DFT results

I-42d CuGaSe2(101) on Fm-3m Li2O(111) was studied in r2SCAN+rVV10 with HSE06 band edges, where its valence-band edge of CuGaSe2 above that of Li2O equals 1.50 eV and its conduction-band edge of CuGaSe2 above that of Li2O equals -3.80 eV.
the zinc germanium phosphide (110) [I-42d]/silver gallium sulfide (110) [I-42d] interface was studied in r2SCAN+rVV10 with HSE06 band edges (remark: this method missed its lab check), where its valence-band edge of ZnGeP2 above that of AgGaS2 equals 0.77 eV and its conduction-band edge of ZnGeP2 above that of AgGaS2 equals 0.37 eV.